Simulation summary

With r²SCAN+rVV10, we obtain for AlSe (space group C2/m) (at 600 K) a median vg of heat-carrying phonons along the κ_max direction of 1.8 km/s and a median relaxation time τ of the heat carriers in the direction of maximum thermal conductivity of 7.8 ps.

Calculations on ZnGaPS (space group R3m) with DFT (r2SCAN) (remark: signs depend on the cell's orientation) yield an electronic term of the EO tensor element r33 of -2.28 pm/V, an electronic term of the EO tensor element r22 of 1.36 pm/V, an electronic term of the EO tensor element r51 of 0.97 pm/V and an electronic term of the EO tensor element r13 of 0.93 pm/V.

With DFT (r2SCAN), we obtain for Ag₃InGeO₅ (space group P2₁/m) a mean atomic volume of 13.3 Å³ per atom.

With DFT (r2SCAN), we obtain for the (001) surface of Ca2Pd6Sb (space group C2/m) a work function of 3.90 eV.

Calculations on YSc2MgN (space group P4/mmm) with DFT (r2SCAN) yield a small-sphere absorption in water over the 400–700 nm range of 18 μm²/μm³ and a small-sphere absorption in water over the 700–1350 nm range of 6.1 μm²/μm³.

Calculations on the potassium yttrium bismuth selenide K₃YBi₂Se₆ (space group C2/m) with r²SCAN shifted to the HSE06 gap + spin-orbit coupling yield a refractive index extrapolated to infinite wavelength of 2.82, a high-frequency dielectric constant of 7.93, a refractive index at a wavelength of 589 nm of 3.69, a birefringence in the long-wavelength limit of 0.322, an optical anisotropy Δn (589 nm) of 0.863 and an optical absorption edge at 1 μm⁻¹ (direct transitions only) of 2.11 eV.

With DFT (r2SCAN), we obtain for the magnesium molybdenum oxide MgMoO (space group Ima2) a largest atomic magnetic moment of 0.46 μB, a Js of 0.06 T, a magnitude of the spin polarization at the Fermi level of 22 % and an E(lowest non-FM order) − E(FM) of 7 meV per magnetic atom.

With DFT (r2SCAN), we obtain for intermetallic TiIr₂ (space group C2/m) an elastic stiffness C11 of 471 GPa, an elastic stiffness C12 of 219 GPa, an elastic stiffness C13 of 159 GPa, an elastic stiffness C22 of 431 GPa, an elastic stiffness C23 of 208 GPa and an elastic stiffness C33 of 517 GPa.